Calculated properties

HSEsol predicts that intermetallic Ta₂Nb₂Mo₃Pt [Pmmm] has a unit cell volume of 129.4 Å³ and a number of formula units Z of 1.
r2SCAN+rVV10 predicts that NaYHgCl₆ (sodium yttrium mercury chloride) [P-31c] has a cell volume (18 atoms) of 476.6 Å³.
r2SCAN meta-GGA predicts that Sc₂FeSi₂ (scandium iron silicide) [C2/m] has a cell volume (Z = 4) of 329.2 Å³.
MEAM (force field) predicts that MnFeCo3Ni3 [C2/m] has a volume of the unit cell (Z = 2) of 180.1 Å³.
DFT (PBEsol) gives Sc₂FeZn₄Ge₂ (scandium iron zinc germanide) [I4/mmm] a volume of the unit cell of 295.4 Å³, a number of formula units Z of 2 and a volume per atom of 16.41 Å³.
PET-OMat-S (machine-learned potential) predicts that OsPdAs (osmium palladium arsenide) [F-43m] has a cell volume (Z = 4) of 195.9 Å³.
DFT-LDA gives B₅N₂PAs₂ [Cm] a cell volume (20 atoms) of 192.7 Å³.
HSE06 hybrid DFT gives Be₂Si₃CN₄ [F222] a volume of the unit cell of 1039 Å³, a number of atoms in the cell of 120 and a volume per atom of 8.660 Å³.
DFT (PBEsol) gives Li2AgNbO4 [P-6m2] a unit-cell volume of 101.7 Å³, a number of formula units Z of 1 and a volume per atom of 12.72 Å³.
r2SCAN+rVV10 gives Na₆BeO₄ (sodium beryllium oxide) [P6₃mc] a unit-cell volume of 252.3 Å³ and a number of atoms in the cell of 22.
HSE06 hybrid DFT gives intermetallic AuMg₄ [I4/mmm] a unit cell volume of 204.9 Å³ and a number of formula units Z of 2.
r2SCAN+U gives LaCo₂F₇ (lanthanum cobalt fluoride) [P2₁/c] a cell volume V (Z = 4) of 484.4 Å³.
r2SCAN+rVV10 gives Ge₂SSe₂Te [P3m1] a unit cell volume of 139.5 Å³ and a number of atoms in the cell of 6.
r2SCAN meta-GGA predicts that ReB₄ (rhenium boride) [P6₃/mmc] has a cell volume V of 80.10 Å³ and a number of atoms in the cell of 10.
r2SCAN meta-GGA predicts that Sr₈ScHfV₆O₂₄ [Pm-3m] has a cell volume V of 475.2 Å³ and a number of formula units Z of 1.
r2SCAN+U gives Na₉Tl₃NiCo₇W₆O₃₂ [P1] a volume of the unit cell (Z = 1) of 825.3 Å³.